Computed values

[r2SCAN meta-GGA] rhombohedral Ag₈SeF₆ (R-3): average Bader charge of Ag = 0.61 e, average Bader charge of Se = -0.43 e, average Bader charge of F = -0.75 e
[r²SCAN+U] monoclinic Sr₂ZrVO₆ (P2₁/c): average Bader charge of Sr = 1.62 e, average Bader charge of Zr = 2.60 e, average Bader charge of V = 2.25 e, average Bader charge of O = -1.35 e
[r2SCAN meta-GGA] cubic Au₂PdIn (F-43m): average Bader charge of Au = -0.32 e, average Bader charge of Pd = -0.24 e, average Bader charge of In = 0.88 e
[r2SCAN meta-GGA] MnNiPd3 (Cmcm): average Bader charge of Mn = 0.91 e, average Bader charge of Ni = 0.16 e, average Bader charge of Pd = -0.36 e